DFT results

crystal	symmetry	theory	result
TiNi	Pnma	r²SCAN	bare intraband plasma frequency ħω_p 2.22 eV; lowest principal unscreened plasma frequency 1.92 eV; lowest bulk plasmon energy 16.07 eV; α$_{s}$ (opaque sample) 42 %; fraction of daylight transmitted by a 10-nm-thick film 20 %; hyperbolic window width 0.00 eV
Sr$_{2}$AgAu	Amm2	r²SCAN	bare intraband plasma frequency ħω_p 4.26 eV; lowest principal unscreened plasma frequency 3.68 eV; plasmonic quality factor −ε$_{1}$/ε$_{2}$ at 633 nm 0.54; α$_{s}$ (opaque sample) 38 %; fraction of daylight transmitted by a 10-nm-thick film 46 %; mean imaginary part of the interband dielectric function from 800 to 2500 nm 24
Ca$_{2}$Rh	I4/mmm	r2SCAN+rVV10	bare intraband plasma frequency ħω_p 4.91 eV; lowest bulk plasmon energy 10.27 eV; plasmonic quality factor −ε$_{1}$/ε$_{2}$ at 633 nm 0.72; α$_{s}$ (opaque sample) 37 %; fraction of daylight transmitted by a 10-nm-thick film 46 %; hyperbolic window width 0.00 eV
Ca$_{3}$Ga$_{2}$Ge$_{2}$	Immm	r²SCAN	bare intraband plasma frequency ħω_p 2.73 eV; lowest principal unscreened plasma frequency 1.25 eV; lowest bulk plasmon energy 0.74 eV; threshold photon energy ħω_ib for interband absorption 0.70 eV; transparency window width above the plasmon energy 0.00 eV; α$_{s}$ (opaque sample) 57 %
SrCrIn$_{5}$	P4/mmm	r²SCAN	bare intraband plasma frequency ħω_p 4.88 eV; lowest principal unscreened plasma frequency 4.71 eV; lowest bulk plasmon energy 11.48 eV; plasmonic quality factor −ε$_{1}$/ε$_{2}$ at 633 nm 0.62; α$_{s}$ (opaque sample) 29 %; fraction of daylight transmitted by a 10-nm-thick film 20 %
YPt$_{2}$Ge	Pnma	r²SCAN	bare intraband plasma frequency ħω_p 2.70 eV; lowest principal unscreened plasma frequency 2.12 eV; lowest bulk plasmon energy 13.91 eV; α$_{s}$ (opaque sample) 48 %; fraction of daylight transmitted by a 10-nm-thick film 22 %; hyperbolic window width 0.00 eV
La$_{2}$MoC$_{2}$	P4$_{2}$/mnm	r²SCAN	bare intraband plasma frequency ħω_p 2.30 eV; lowest principal unscreened plasma frequency 0.99 eV; lowest bulk plasmon energy 14.14 eV; α$_{s}$ (opaque sample) 47 %; fraction of daylight transmitted by a 10-nm-thick film 24 %; hyperbolic window width 0.00 eV
CaPd2GaGe	P4/nmm	r²SCAN	bare intraband plasma frequency ħω_p 5.61 eV; lowest principal unscreened plasma frequency 4.91 eV; lowest bulk plasmon energy 13.09 eV; plasmonic quality factor −ε$_{1}$/ε$_{2}$ at 633 nm 1.2; α$_{s}$ (opaque sample) 28 %; fraction of daylight transmitted by a 10-nm-thick film 44 %
Mg6NiRh5	Immm	r²SCAN	bare intraband plasma frequency ħω_p 6.05 eV; lowest principal unscreened plasma frequency 5.77 eV; lowest bulk plasmon energy 15.19 eV; plasmonic quality factor −ε$_{1}$/ε$_{2}$ at 633 nm 0.46; α$_{s}$ (opaque sample) 33 %; fraction of daylight transmitted by a 10-nm-thick film 31 %
Y$_{4}$PSe$_{3}$	Cmmm	r²SCAN	bare intraband plasma frequency ħω_p 3.93 eV; lowest principal unscreened plasma frequency 3.54 eV; lowest bulk plasmon energy 2.26 eV; transparency window width above the plasmon energy 0.00 eV; plasmonic quality factor −ε$_{1}$/ε$_{2}$ at 633 nm 0.77; α$_{s}$ (opaque sample) 47 %
PbTe3	I4/mmm	r2SCAN+rVV10	bare intraband plasma frequency ħω_p 7.87 eV; lowest principal unscreened plasma frequency 7.53 eV; lowest bulk plasmon energy 5.38 eV; plasmonic quality factor −ε$_{1}$/ε$_{2}$ at 633 nm 0.02; α$_{s}$ (opaque sample) 22 %; fraction of daylight transmitted by a 10-nm-thick film 14 %
ScCuAl$_{2}$	Cmcm	r²SCAN	bare intraband plasma frequency ħω_p 3.31 eV; lowest principal unscreened plasma frequency 2.85 eV; lowest bulk plasmon energy 15.07 eV; plasmonic quality factor −ε$_{1}$/ε$_{2}$ at 633 nm 0.04; α$_{s}$ (opaque sample) 42 %; fraction of daylight transmitted by a 10-nm-thick film 20 %
ZrIn$_{2}$Al	P4/mmm	r²SCAN	bare intraband plasma frequency ħω_p 5.82 eV; lowest principal unscreened plasma frequency 5.54 eV; lowest bulk plasmon energy 13.60 eV; α$_{s}$ (opaque sample) 38 %; fraction of daylight transmitted by a 10-nm-thick film 22 %; hyperbolic window width 0.00 eV
Y2AuIn	P4/mmm	r²SCAN	bare intraband plasma frequency ħω_p 4.36 eV; lowest principal unscreened plasma frequency 4.24 eV; lowest bulk plasmon energy 12.04 eV; plasmonic quality factor −ε$_{1}$/ε$_{2}$ at 633 nm 0.07; α$_{s}$ (opaque sample) 44 %; fraction of daylight transmitted by a 10-nm-thick film 27 %
MgIrIn2	Cmcm	r²SCAN	bare intraband plasma frequency ħω_p 4.82 eV; lowest principal unscreened plasma frequency 2.93 eV; lowest bulk plasmon energy 13.16 eV; plasmonic quality factor −ε$_{1}$/ε$_{2}$ at 633 nm 0.20; α$_{s}$ (opaque sample) 39 %; fraction of daylight transmitted by a 10-nm-thick film 31 %
In2SnBi3	P21/m	r2SCAN+rVV10	bare intraband plasma frequency ħω_p 5.91 eV; lowest principal unscreened plasma frequency 5.21 eV; lowest bulk plasmon energy 12.67 eV; plasmonic quality factor −ε$_{1}$/ε$_{2}$ at 633 nm 1.5; α$_{s}$ (opaque sample) 16 %; fraction of daylight transmitted by a 10-nm-thick film 14 %
Y$_{3}$PdAg$_{2}$	P4/mmm	r²SCAN	bare intraband plasma frequency ħω_p 5.18 eV; lowest principal unscreened plasma frequency 4.90 eV; lowest bulk plasmon energy 11.41 eV; plasmonic quality factor −ε$_{1}$/ε$_{2}$ at 633 nm 0.59; α$_{s}$ (opaque sample) 38 %; fraction of daylight transmitted by a 10-nm-thick film 53 %
LaZn$_{13}$	Fm$\bar{3}$c	r²SCAN	bare intraband plasma frequency ħω_p 4.34 eV; lowest bulk plasmon energy 12.48 eV; plasmonic quality factor −ε$_{1}$/ε$_{2}$ at 633 nm 0.04; α$_{s}$ (opaque sample) 34 %; fraction of daylight transmitted by a 10-nm-thick film 10 %; mean imaginary part of the interband dielectric function from 800 to 2500 nm 38
V6FeAl	Pm-3	r²SCAN	bare intraband plasma frequency ħω_p 2.88 eV; lowest bulk plasmon energy 20.16 eV; plasmonic quality factor −ε$_{1}$/ε$_{2}$ at 633 nm 0.30; α$_{s}$ (opaque sample) 33 %; fraction of daylight transmitted by a 10-nm-thick film 16 %; mean imaginary part of the interband dielectric function from 800 to 2500 nm 73
Mg$_{2}$AgAl$_{3}$	P6$_{3}$/mmc	r²SCAN	bare intraband plasma frequency ħω_p 5.60 eV; lowest principal unscreened plasma frequency 4.42 eV; lowest bulk plasmon energy 13.22 eV; plasmonic quality factor −ε$_{1}$/ε$_{2}$ at 633 nm 0.84; α$_{s}$ (opaque sample) 23 %; fraction of daylight transmitted by a 10-nm-thick film 14 %
ScZrS	P4/nmm	r²SCAN	bare intraband plasma frequency ħω_p 3.69 eV; lowest principal unscreened plasma frequency 3.52 eV; lowest bulk plasmon energy 18.01 eV; α$_{s}$ (opaque sample) 49 %; fraction of daylight transmitted by a 10-nm-thick film 40 %; hyperbolic window width 0.00 eV
ZrCu2Ga3	Cmmm	r²SCAN	bare intraband plasma frequency ħω_p 5.72 eV; lowest principal unscreened plasma frequency 4.15 eV; lowest bulk plasmon energy 15.12 eV; α$_{s}$ (opaque sample) 41 %; fraction of daylight transmitted by a 10-nm-thick film 21 %; hyperbolic window width 0.00 eV
MgAu6Zn5	Immm	r²SCAN	bare intraband plasma frequency ħω_p 8.34 eV; lowest principal unscreened plasma frequency 7.91 eV; plasmonic quality factor −ε$_{1}$/ε$_{2}$ at 633 nm 0.85; α$_{s}$ (opaque sample) 18 %; fraction of daylight transmitted by a 10-nm-thick film 22 %; hyperbolic window width 0.00 eV
ZrTa$_{3}$C$_{4}$	I4/mmm	r²SCAN	bare intraband plasma frequency ħω_p 7.02 eV; lowest principal unscreened plasma frequency 6.23 eV; lowest bulk plasmon energy 22.91 eV; plasmonic quality factor −ε$_{1}$/ε$_{2}$ at 633 nm 0.86; α$_{s}$ (opaque sample) 37 %; fraction of daylight transmitted by a 10-nm-thick film 56 %